Calculated properties

Q: What does r2SCAN meta-GGA give for Co2Zn11 (#217)?
A: The conventional cell volume (52 atoms) is 690.0 Å³.

Q: What does vdW-DF3-opt2 give for La2NaSe3 (#164)?
A: The conventional cell volume (Z = 1) is 167.4 Å³.

Task: estimate the DFT-LDA result for Ta2NiBe2 (P4/mbm).
Answer: conventional cell volume (10 atoms) 118.6 Å³ and volume per atom 11.86 Å³

Task: estimate the r2SCAN meta-GGA result for ScTaO4 (scandium tantalate) (#12).
Answer: conventional cell volume (24 atoms) 328.1 Å³

Task: estimate the DFT (PBEsol) result for Al2C5Mo2V (#160).
Answer: conventional cell volume (hexagonal axes, 30 atoms) 289.3 Å³ and volume per atom 9.644 Å³

Q: What does DFT (PBE) give for Pb2HfTiO6 (I4/m)?
A: The conventional cell volume is 266.0 Å³ and the number of atoms in the cell is 20.

Q: What does EAM (force field) give for Ag2AlCo (#156)?
A: The conventional cell volume is 62.08 Å³ and the number of atoms in the cell is 4.

Task: estimate the DFT (PBE) result for Mo3Sc2Si (#194).
Answer: conventional cell volume (12 atoms) 209.9 Å³

Q: What does r2SCAN+rVV10 give for C8H12NNaO10 (#2)?
A: The conventional cell volume is 597.1 Å³, the number of atoms in the cell is 64 and the volume per atom is 9.330 Å³.

Task: estimate the r2SCAN meta-GGA result for Ni5Pt3 (#166).
Answer: conventional cell volume (hexagonal axes) 1212 Å³ and number of atoms in the cell 96

Q: What does DFT (PBEsol) give for Co3Ge2Sn2 (#71)?
A: The conventional cell volume (14 atoms) is 210.0 Å³.

Q: What does DFT (PBE) give for quartz-type boron phosphate?
A: The conventional cell volume (18 atoms) is 180.0 Å³.